Compound & Space group & Method & Remark & Result \\
\hline
SmBiV2O8 & I-4m2, No. 119 & DFT-PBEsol & 4f moments left out & magnetic moment 0.00 μB per formula unit \\
SrBrCl & F-43m, No. 216 & DFT (r2SCAN) & - & net moment 0.00 μB/formula unit \\